r²SCAN + spin-orbit coupling run on orthorhombic sodium hexafluoroaluminate [Immm], hole transport finished: Seebeck coefficient at room temperature and a carrier concentration of 1e+18 cm⁻³ = 819 μV/K, Seebeck coefficient at room temperature and a carrier concentration of 1e+19 cm⁻³ = 621 μV/K, Seebeck coefficient at room temperature and a carrier concentration of 1e+20 cm⁻³ = 423 μV/K, Seebeck coefficient at room temperature and a carrier concentration of 1e+21 cm⁻³ = 227 μV/K
HSE06 + spin-orbit coupling run on tetragonal B2Ca2GeO7 [P-42_1m], hole transport (remark: The holes are so heavy that they may hop rather than move in bands, which the calculation assumes) finished: Seebeck coefficient at room temperature and a carrier concentration of 1e+18 cm⁻³ = 804 μV/K, Seebeck coefficient at room temperature and a carrier concentration of 1e+19 cm⁻³ = 605 μV/K, Seebeck coefficient at room temperature and a carrier concentration of 1e+20 cm⁻³ = 407 μV/K, Seebeck coefficient at room temperature and a carrier concentration of 1e+21 cm⁻³ = 211 μV/K
r²SCAN + spin-orbit coupling run on cubic barium lutetium tantalate [Fm-3m], n-type carriers finished: Seebeck coefficient at room temperature and a carrier concentration of 1e+18 cm⁻³ = -537 μV/K, Seebeck coefficient at room temperature and a carrier concentration of 1e+19 cm⁻³ = -342 μV/K, Seebeck coefficient at room temperature and a carrier concentration of 1e+20 cm⁻³ = -169 μV/K, Seebeck coefficient at room temperature and a carrier concentration of 1e+21 cm⁻³ = -70 μV/K
HSE06 + spin-orbit coupling run on triclinic F10SbTa [P-1], n-type carriers finished: Seebeck coefficient at room temperature and a carrier concentration of 1e+18 cm⁻³ = -524 μV/K, Seebeck coefficient at room temperature and a carrier concentration of 1e+19 cm⁻³ = -328 μV/K, Seebeck coefficient at room temperature and a carrier concentration of 1e+20 cm⁻³ = -148 μV/K, Seebeck coefficient at room temperature and a carrier concentration of 1e+21 cm⁻³ = -27 μV/K
HSE06 + spin-orbit coupling run on tetragonal CdMg2S4Zn [I-42m], hole transport finished: Seebeck coefficient at room temperature and a carrier concentration of 1e+18 cm⁻³ = 619 μV/K, Seebeck coefficient at room temperature and a carrier concentration of 1e+19 cm⁻³ = 422 μV/K, Seebeck coefficient at room temperature and a carrier concentration of 1e+20 cm⁻³ = 238 μV/K, Seebeck coefficient at room temperature and a carrier concentration of 1e+21 cm⁻³ = 95 μV/K
r²SCAN + spin-orbit coupling run on FeAl3 [P42/mnm], electrons (remark: The undoped crystal's own electrons and holes change the coefficient by 10 μV/K or more up to 10¹⁸ per cm³ at 300 K, up to 10²⁰ at 600 K and up to 10²⁰ at 900 K, and the second set's often at heavier doping and lower temperature too. Those values, of which some even have their sign reversed, hang on the gap, and on giving electrons and holes the same relaxation time. HSE06 gives these bands a gap of 0.65 eV) finished: Seebeck coefficient at room temperature and a carrier concentration of 1e+18 cm⁻³ = -460 μV/K, Seebeck coefficient at room temperature and a carrier concentration of 1e+19 cm⁻³ = -364 μV/K, Seebeck coefficient at room temperature and a carrier concentration of 1e+20 cm⁻³ = -178 μV/K, Seebeck coefficient at room temperature and a carrier concentration of 1e+21 cm⁻³ = -66 μV/K
HSE06 + spin-orbit coupling run on rhombohedral AlInSe6Zn3 [R3], hole transport finished: Seebeck coefficient at room temperature and a carrier concentration of 1e+18 cm⁻³ = 479 μV/K, Seebeck coefficient at room temperature and a carrier concentration of 1e+19 cm⁻³ = 286 μV/K, Seebeck coefficient at room temperature and a carrier concentration of 1e+20 cm⁻³ = 124 μV/K, Seebeck coefficient at room temperature and a carrier concentration of 1e+21 cm⁻³ = 42 μV/K
HSE06 + spin-orbit coupling run on HfZr3O8 [P1], holes finished: Seebeck coefficient at room temperature and a carrier concentration of 1e+18 cm⁻³ = 614 μV/K, Seebeck coefficient at room temperature and a carrier concentration of 1e+19 cm⁻³ = 417 μV/K, Seebeck coefficient at room temperature and a carrier concentration of 1e+20 cm⁻³ = 231 μV/K, Seebeck coefficient at room temperature and a carrier concentration of 1e+21 cm⁻³ = 109 μV/K